Computed values

Sc3C4 (space group I4/m) by DFT (r2SCAN) => wavenumber of the softest optical phonon 117 cm-1, highest Γ-point phonon frequency without LO–TO splitting 1672 cm-1, phonon ω_rms 547 cm-1